Calculated properties

Formula & Symmetry & System & Theory & Result \\
\hline
monoclinic CuF5Y & C2/c & at 300 K & r2SCAN & median speed (heat carriers along the worst direction) 1.8 km/s; median lifetime (heat carriers along the worst direction) 2.1 ps \\
orthorhombic AsSeSi & Pnna & at 600 K & r2SCAN+rVV10 & median speed (heat carriers along the best direction) 2.1 km/s; median lifetime (heat carriers along the best direction) 14 ps \\